DFT results

| Formula | Space group | Theory | net spin moment [μ_B/atom] |
|---|---|---|---|
| CoZnGa3 | R-3m | r2SCAN | 0.18 |
| SiCl$_{3}$F | Pnma | r2SCAN+D4 | 0.00 |
| Rb$_{2}$LiTlCl$_{6}$ | Fm-3m | r2SCAN+rVV10 | 0.00 |
| Rb$_{2}$NbOCl$_{5}$ | I4mm | r2SCANh | 0.00 |
| tetragonal Ba₂PdI₄ | P4/mmm | r2SCAN+rVV10 | 0.00 |
| beta-Si$_{3}$N$_{4}$ | - | r2SCAN+rVV10 | 0.00 |
| SnB4O7 | P21212 | r2SCAN+rVV10 | 0.00 |
| BeNiF$_{6}$ | P-1 | r2SCAN | 0.00 |
| Ag2PdBr6 | P-31m | HSEsol | 0.00 |
| CrTiN$_{2}$ | R-3m | r2SCAN | 0.51 |
| LiMnMo2O8 | C2/m | r2SCAN+U | 0.00 |
| TiHCl$_{2}$ | C2/c | r2SCAN+U+rVV10 | 0.00 |
| LiCa$_{2}$AlH$_{2}$ | P-4m2 | r2SCAN | 0.00 |
| La$_{2}$CdAl$_{3}$ | P6$_{3}$/mmc | r2SCAN | 0.00 |
| ordered Cs$_{0.5}$Rb$_{0.5}$F | Fd-3m | PBE | 0.00 |
| RhPS | Pca2$_{1}$ | HSE06 | 0.00 |
| ZrGa$_{2}$ | Imma | PBEsol | 0.00 |
| W$_{3}$Te$_{2}$S$_{15}$ | P1 | r2SCAN+rVV10 | 0.00 |
| Y$_{3}$BiS$_{6}$ | Pm | r2SCAN+D4 | 0.00 |
| MgCdZnP2 | P3m1 | r2SCAN | 0.00 |
| Mg2BeCl6 | C2 | r2SCAN+rVV10 | 0.00 |
| CsSO$_{3}$F | Ima2 | HSE06 | 0.00 |
| Pa$_{2}$USn | I4/mcm | r2SCAN | 0.00 |
| Ag$_{3}$VO$_{4}$ | P-43n | r2SCAN | 0.00 |
| Eu(OH)$_{3}$ | P2$_{1}$/m | r2SCAN+rVV10 | 0.00 |
| KNi3P | I4mm | r2SCAN+rVV10 | 0.00 |
| MnIr3C | R3m | PBE | 0.00 |
| K$_{2}$W$_{3}$Mo$_{3}$Te$_{6}$ | P-6 | r2SCAN+rVV10 | 0.00 |
| Ta$_{3}$NiB$_{4}$H | Pmmm | r2SCAN | 0.00 |
| MnCrF$_{4}$ | C2/m | r2SCAN | 0.17 |
| Cs$_{3}$Au$_{3}$Sb$_{2}$ | R-3m | r2SCAN | 0.00 |
| ThCo$_{2}$Zn$_{2}$ | I4/mmm | r2SCAN | 0.00 |